| Compound | Symmetry | Functional | Remark | Result |
|---|---|---|---|---|
| monoclinic Pt2Fe2Zr4SbAs3 | No. 5 | MS0 | doubtful: it includes the strain energy of another functional's geometry | Zr2FePtSb2–Zr2FePtAs2 mixing energy (I-42d endmembers as reference) 17.05 meV atom⁻¹ |
| LaTlO3 | P63/mmc | SevenNet-0 (machine-learned potential) | - | modulus of rigidity (Hill average) 36.17 GPa; E_VRH 97.14 GPa; c11 153.2 GPa; c12 82.90 GPa; c13 81.80 GPa; c33 130.9 GPa |
| monoclinic OsCa2IO6 | No. 12 | DFT-r2SCAN | - | Os 5d PDOS per atom integrated over occupied states 4.8; barycentre of the filled part of the Os 5d band referenced to the valence band edge E_v -6.11 eV; I 5p PDOS per atom integrated over occupied states 4.4; barycentre of the filled part of the I 5p band referenced to the valence band edge E_v -2.74 eV; O 2p PDOS per atom integrated over occupied states 4.9; barycentre of the filled part of the O 2p band referenced to the valence band edge E_v -3.65 eV |
| monoclinic Mg2Si2PSb3 | No. 5 | DFT-PBEsol | - | V/N 27 Å³ per atom |